First-principles data

Te6 Ti2 Zr1 (P-31m), ultrathin sheet, number of layers: 2; SCAN+rVV10; density of states within about 0.2 eV of the Fermi level: 0.381 states/eV per atom
Pd5 Pt1 (P-62m), constrained to the Pd5Ni lattice; HSEsol; density of states within about 0.2 eV of the Fermi level: 1.346 states/eV per atom
Al4 Cu1 Pt2 (C2/m); r²SCAN; density of states within about 0.2 eV of the Fermi level: 0.280 states/eV per atom; shear modulus (Hill average): 52.17 GPa; Young's modulus (Hill average): 139.7 GPa; Poisson's ratio (Hill average): 0.339; longitudinal speed of sound in a polycrystal: 4.809 km/s; transverse speed of sound in a polycrystal: 2.376 km/s
Al3 Pd1 Zr2 (R-3m), -1.5% uniaxial deformation along [1-100]; optB88-vdW; density of states within about 0.2 eV of the Fermi level: 1.044 states/eV per atom; energy relative to the unstrained cell: 2.357 meV/atom; uniaxial stress, positive in tension: -2.860 GPa
CuNi (Pmma), on the lattice of CuPt; HSE06; density of states within about 0.2 eV of the Fermi level: 0.276 states/eV per atom; spin polarisation near the Fermi level: -13.42 %; largest spin moment on one atom: 1.001 μB
Sc2W (I4/mmm); LDA; density of states within about 0.2 eV of the Fermi level: 1.509 states/eV per atom; mean Fermi velocity: 3.064 10⁵ m/s
CeGa (Cmcm), +2% biaxial strain in the (001) plane; rMS-RPBEl; density of states within about 0.2 eV of the Fermi level: 1.895 states/eV per atom; mean Fermi velocity: 1.075 10⁵ m/s; spin polarisation near the Fermi level: 68.75 %; largest spin moment on one atom: 0.833 μB
Cu4 Pd1 Sr1 (F-43m); MS0; density of states within about 0.2 eV of the Fermi level: 0.221 states/eV per atom
La3Rh2CuIn3 (P-62m), (10-10) surface, 19.5 Å film; vdW-DF2; density of states within about 0.2 eV of the Fermi level: 0.680 states/eV per atom
Ni3 Pd1 Si4 (Amm2); optPBE-vdW; density of states within about 0.2 eV of the Fermi level: 0.300 states/eV per atom
C2 Sc3 (P-3m1); rev-vdW-DF2; density of states within about 0.2 eV of the Fermi level: 0.502 states/eV per atom
GeSi2 (P6222); PBEsol; density of states within about 0.2 eV of the Fermi level: 0.372 states/eV per atom
Ir1 Pt1 Ti1 (P63/mmc); r²SCAN; density of states within about 0.2 eV of the Fermi level: 0.575 states/eV per atom; Drude plasma energy (mean over directions): 4.027 eV; Drude plasma energy (in the basal plane): 3.738 eV; Drude plasma energy (along c): 4.552 eV; resistivity times mean free path, ρλ (mean over directions): 13.66 10⁻¹⁶ Ω m²; resistivity times mean free path, ρλ (in the basal plane): 17.08 10⁻¹⁶ Ω m²
Co1 Pt1 Si1 (F-43m), constrained to the IrPtSi lattice; r²SCAN; density of states within about 0.2 eV of the Fermi level: 0.486 states/eV per atom; mean Fermi velocity: 5.767 10⁵ m/s; spin polarisation near the Fermi level: -51.05 %; largest spin moment on one atom: 0.580 μB
Ga1 La2 Pd1 (1 1 0) (P4/mmm), 12.9-Å-thick slab; LDA; density of states within about 0.2 eV of the Fermi level: 0.855 states/eV per atom
Ga1 Mg1 Ru1 (Pmmm), +1.6% (100) biaxial strain; LDA (VWN); density of states within about 0.2 eV of the Fermi level: 0.656 states/eV per atom; mean Fermi velocity: 4.210 10⁵ m/s
Al2 Ge1 Mn1, slab model of the (001) surface, ~8 Å thick, indexed on the ordered crystal's axes, outermost Al replaced by Ga; BEEF-vdW; density of states within about 0.2 eV of the Fermi level: 0.726 states/eV per atom; spin polarisation near the Fermi level: -57.32 %; largest spin moment on one atom: 2.220 μB
Ni2PtAl3 (P3m1); WC; density of states within about 0.2 eV of the Fermi level: 0.498 states/eV per atom
Nb2Fe3Al (P4/mmm); LDA; density of states within about 0.2 eV of the Fermi level: 0.793 states/eV per atom; spin polarisation near the Fermi level: 52.87 %; largest spin moment on one atom: 0.862 μB
ThSi2-type yttrium disilicide (I41/amd); LDA; density of states within about 0.2 eV of the Fermi level: 0.436 states/eV per atom
LaCoZn3 (Pm-3m), at 10 GPa; r²SCAN; density of states within about 0.2 eV of the Fermi level: 0.564 states/eV per atom; largest spin moment on one atom: 0.650 μB
Mg4 Pd1 Zn2 (R-3m); r2SCAN+SOC; density of states within about 0.2 eV of the Fermi level: 0.291 states/eV per atom
As1 Ga1 P1 Tl1 (R3m), constrained to the InGaPAs lattice; EV93; density of states within about 0.2 eV of the Fermi level: 0.022 states/eV per atom
HfZrTa2Ge2 (I4mm), -0.5% uniaxial strain along [110]; PBEsol; density of states within about 0.2 eV of the Fermi level: 0.457 states/eV per atom; energy relative to the unstrained cell: 0.440 meV/atom; uniaxial stress, positive in tension: -1.705 GPa